Calculated properties

According to PET-OMAD-S (machine-learned potential), the zirconium indium carbide Zr₅In₂C₃ (space group R-3m) has an average volume per atom of 16.9 Å3/atom.